DFT results

| compound | space group | method | remark | result |
|---|---|---|---|---|
| AuTe2Y | Pnnm | r²SCAN+rVV10 | - | net magnetic moment 0.00 μB/formula unit |
| GaO9Ta3 | Pmma | r²SCAN | - | net magnetic moment 0.00 μB per formula unit |
| SeS | P3221 | r²SCAN+D4 | - | total magnetic moment per formula unit 0.00 μB |
| B4Fe6MnPd | Amm2 | GGA-PBEsol | another spin order may be lower | net moment m per formula unit 11.84 μ_B |
| LiOs | P-6m2 | r²SCAN | - | net moment per formula unit 0.00 μB |
| H3Pd4 | Cmmm | r²SCAN | - | net magnetic moment 0.00 μB per formula unit |
| AsBeGeP | I2_12_12_1 | HSE | - | total moment μ_tot 0.00 μB per formula unit |
| Nb3Co2In3 | P-62m | r²SCAN | another spin order may be lower | magnetic moment 2.32 μB per formula unit |
| Ni5Pd2Pt | Cmmm | r²SCAN | another spin order may be lower | total magnetic moment per formula unit 5.06 μB |
| Mn3SnC | Pm-3m | r²SCAN | - | total spin moment per formula unit 0.00 μB |
| Gd2Mo2O7 | C2/m | HSE | another spin order may be lower | net moment m per formula unit 14.00 μ_B |
| FeTi2W13 | R-3m | r²SCAN | - | magnetic moment 1.67 μB/formula unit |